compound	symmetry	case	method	remark	result
orthorhombic SnCaO₃	-	N substitutional on O (N_O), 8d site (0.2, 0.55, 0.7)	r2SCAN with HSE06 band edges	-	trap level Et − Ev (2+/3+) 0.91 eV; trap depth Ec − Et (2+/3+) 3.28 eV; trap level Et − Ev (1+/2+) 1.42 eV; trap depth Ec − Et (1+/2+) 2.77 eV; trap level Et − Ev (0/1+) 1.57 eV; trap depth Ec − Et (0/1+) 2.62 eV
InBa₃Se₄Br	I4/mcm	H interstitial (Hᵢ)	r2SCAN+rVV10 with HSE06 band edges	-	trap level Et − Ev (1-/1+) 1.96 eV; trap depth Ec − Et (1-/1+) 1.19 eV
ZnSe₂O₅	Pbcn	C substitutional on O (C_O), direct coordinates 0 0.43 0.25, Wyckoff symbol 4c	r2SCAN with HSE06 band edges	further charges may be stable	trap level Et − Ev (3+/4+) 0.69 eV; trap depth Ec − Et (3+/4+) 3.72 eV; trap level Et − Ev (2+/3+) 0.89 eV; trap depth Ec − Et (2+/3+) 3.52 eV; trap level Et − Ev (1+/2+) 1.42 eV; trap depth Ec − Et (1+/2+) 2.99 eV
Sr2BN2F	Pnma	N vacancy, site 4c at 0.32 0.25 0.73	DD-RSH-CAM	further charges may be stable	trap level Et − Ev (0/1+) 4.07 eV; trap depth Ec − Et (0/1+) 0.94 eV; trap level Et − Ev (1-/0) 4.43 eV; trap depth Ec − Et (1-/0) 0.57 eV
Ti₃O₃N₂	Cm	Ti interstitial (Tiᵢ)	r2SCAN with HSE06 band edges	-	trap level Et − Ev (3+/4+) 2.00 eV; trap depth Ec − Et (3+/4+) 0.98 eV; trap level Et − Ev (2+/3+) 2.28 eV; trap depth Ec − Et (2+/3+) 0.70 eV
ordered In₀.₂₅Al₀.₇₅P	P4̄3m	P vacancy defect (Vac_P)	r2SCAN with HSE06 band edges	-	trap level Et − Ev (2-/1-) 2.35 eV; trap depth Ec − Et (2-/1-) 0.06 eV
Cd₃SiO₅	P4/nmm	Dy substitutional on Cd (Dy_Cd), 4d position, fractional coordinates 0, 0, 0	hybrid DFT (HSE06)	further charges may be stable; 4f levels left out	trap level Et − Ev (0/1+) 2.50 eV; trap depth Ec − Et (0/1+) 0.02 eV
calcium gallium oxide Ca₅Ga₆O₁₄	Cmc2₁	Mn substitutional on Ga (Mn_Ga), site multiplicity 8, Wyckoff letter b, coordinates 0.14, 0.15, 0.74	hybrid DFT (HSE06)	-	trap level Et − Ev (1+/2+) 1.12 eV; trap depth Ec − Et (1+/2+) 3.79 eV; trap level Et − Ev (0/1+) 1.94 eV; trap depth Ec − Et (0/1+) 2.97 eV; trap level Et − Ev (1-/0) 3.39 eV; trap depth Ec − Et (1-/0) 1.52 eV
InGaAs2	I-42d	Mg on In's site	r2SCAN+rVV10 with HSE06 band edges	-	trap level Et − Ev (1-/0) 0.02 eV; trap depth Ec − Et (1-/0) 0.84 eV
yttrium tungsten oxide Y₂WO₆	P2₁2₁2₁	Nb substitutional on W (Nb_W)	hybrid DFT (HSE06)	-	trap level Et − Ev (1-/0) 1.18 eV; trap depth Ec − Et (1-/0) 3.80 eV
bismuth gallium oxide Bi₃Ga₅O₁₂	Ia3̄d	Ga-on-Bi antisite defect (Ga_Bi)	r2SCAN with HSE06 band edges	further charges may be stable	trap level Et − Ev (2-/0) 3.22 eV; trap depth Ec − Et (2-/0) 1.19 eV
C₁₀H₁₄Cl₂N₄O₇P₂	C2/c	C vacancy defect (Vac_C)	hybrid DFT (HSE06)	further charges may be stable	trap level Et − Ev (1+/2+) 1.08 eV; trap depth Ec − Et (1+/2+) 2.53 eV; trap level Et − Ev (0/1+) 1.17 eV; trap depth Ec − Et (0/1+) 2.44 eV; trap level Et − Ev (1-/0) 2.63 eV; trap depth Ec − Et (1-/0) 0.98 eV
thulium silver selenide TmAgSe₂	P2₁2₁2₁	Mg substitutional on Tm (Mg_Tm)	r2SCAN with HSE06 band edges	4f levels left out	trap level Et − Ev (1-/0) 0.03 eV; trap depth Ec − Et (1-/0) 2.02 eV
scandium selenide Sc₂Se₃	C2/m	Li interstitial (Liᵢ)	r2SCAN with HSE06 band edges	-	trap level Et − Ev (0/1+) 1.39 eV; trap depth Ec − Et (0/1+) 0.01 eV
ordered Mg₀.₇₅Hg₀.₂₅Te	P4̄3m	Te vacancy defect (Vac_Te)	r2SCAN+rVV10 with HSE06 band edges	further charges may be stable	trap level Et − Ev (0/2+) 0.91 eV; trap depth Ec − Et (0/2+) 1.07 eV
GeS	P2₁/m	N substitutional on S (N_S)	hybrid DFT (HSE06)	The perfect crystal gains by a distortion that a defect or a carrier set off in another calculation, so it is probably unstable at 0 K, and these numbers are for the undistorted form	trap level Et − Ev (1-/0) 0.00 eV; trap depth Ec − Et (1-/0) 0.47 eV
AlGeP	P3m1	Se substitutional on P (Se_P), 1b position, fractional coordinates 1/3, 2/3, 0.08	r2SCAN with HSE06 band edges	further charges may be stable	trap level Et − Ev (0/1+) 1.25 eV; trap depth Ec − Et (0/1+) 0.04 eV
Sr₃B₂S₆	C2/c	Sr vacancy defect (Vac_Sr), 4e (0, 0.02, 0.25)	hybrid DFT (HSE06)	-	trap level Et − Ev (2-/0) 1.07 eV; trap depth Ec − Et (2-/0) 2.23 eV
Sr₄As₂O	I4/mmm	As interstitial (Asᵢ)	r2SCAN+rVV10 with HSE06 band edges	-	trap level Et − Ev (1-/0) 0.57 eV; trap depth Ec − Et (1-/0) 1.26 eV
ThNBr	P4/nmm	Nb substitutional on Th (Nb_Th)	r2SCAN+rVV10 with HSE06 band edges	-	trap level Et − Ev (0/1+) 1.83 eV; trap depth Ec − Et (0/1+) 1.79 eV; trap level Et − Ev (1-/0) 3.33 eV; trap depth Ec − Et (1-/0) 0.29 eV
chalcopyrite ZnGeP₂	-	Ge interstitial (Geᵢ)	hybrid DFT (HSE06)	-	trap level Et − Ev (0/2+) 0.92 eV; trap depth Ec − Et (0/2+) 0.97 eV; trap level Et − Ev (1-/0) 1.69 eV; trap depth Ec − Et (1-/0) 0.20 eV; trap level Et − Ev (2-/1-) 1.70 eV; trap depth Ec − Et (2-/1-) 0.19 eV
C₂₀H₁₀BF₂N₃S₄	P1̄	F vacancy defect (Vac_F), crystallographic site 2i, (x, y, z) = (0.4, 0.78, 0.13)	hybrid DFT (HSE06)	-	trap level Et − Ev (0/1+) 0.57 eV; trap depth Ec − Et (0/1+) 1.82 eV
CdAg₂SiSe₂S₂	C2	Li substitutional on Cd (Li_Cd)	r2SCAN with HSE06 band edges	-	trap level Et − Ev (1-/0) 0.15 eV; trap depth Ec − Et (1-/0) 1.57 eV
lutetium niobium oxide LuNbO₄	P2/c	Mg substitutional on Lu (Mg_Lu)	r2SCAN with HSE06 band edges	further charges may be stable	trap level Et − Ev (0/3+) 0.72 eV; trap depth Ec − Et (0/3+) 4.25 eV; trap level Et − Ev (1-/0) 0.75 eV; trap depth Ec − Et (1-/0) 4.22 eV
ordered Cd₀.₈₇₅Zn₀.₁₂₅Te	F4̄3m	Li substitutional on Cd (Li_Cd), on the 24g position, fractional coordinates 0.0, 0.25, 0.25	r2SCAN+rVV10 with HSE06 band edges	-	trap level Et − Ev (1-/0) 0.08 eV; trap depth Ec − Et (1-/0) 1.53 eV
non-crystalline Hf₃₃.₃₃O₆₆.₆₇	-	Ga substitutional on Hf (Ga_Hf), site-averaged	hybrid DFT (HSE06)	this method failed its lab check; a learned potential made the glass	trap level Et − Ev (3-/1-) 4.52 eV; trap depth Ec − Et (3-/1-) 1.09 eV
Bi12GeO20	I23	interstitial H	DD-RSH-CAM	-	trap level Et − Ev (1-/1+) 3.58 eV; trap depth Ec − Et (1-/1+) 0.69 eV
aluminum tungsten oxide AlWO₄	C2/m	N substitutional on O (N_O), crystallographic site 4i, (x, y, z) = (0.39, 0, 0.22)	hybrid DFT (HSE06)	-	trap level Et − Ev (0/1+) 1.22 eV; trap depth Ec − Et (0/1+) 1.12 eV; trap level Et − Ev (1-/0) 1.37 eV; trap depth Ec − Et (1-/0) 0.97 eV
cubic Y₂O₃	-	N substitutional on O (N_O)	r2SCAN with HSE06 band edges	-	trap level Et − Ev (2+/3+) 1.12 eV; trap depth Ec − Et (2+/3+) 4.53 eV; trap level Et − Ev (1-/0) 2.46 eV; trap depth Ec − Et (1-/0) 3.20 eV
CuPt-ordered InAs₀.₅P₀.₅	-	P interstitial (Pᵢ)	hybrid DFT (HSE06)	-	trap level Et − Ev (1+/2+) 0.08 eV; trap depth Ec − Et (1+/2+) 0.75 eV; trap level Et − Ev (0/1+) 0.32 eV; trap depth Ec − Et (0/1+) 0.51 eV
gallium niobium oxide GaNbO₄	C2/m	W substitutional on Nb (W_Nb)	hybrid DFT (HSE06)	further charges may be stable	trap level Et − Ev (0/1+) 3.98 eV; trap depth Ec − Et (0/1+) 1.14 eV
BeNa₂SiO₄	P2₁/c	Al substitutional on Be (Al_Be)	DD-RSH-CAM	further charges may be stable	trap level Et − Ev (0/1+) 8.09 eV; trap depth Ec − Et (0/1+) 1.18 eV; trap level Et − Ev (1-/0) 8.57 eV; trap depth Ec − Et (1-/0) 0.71 eV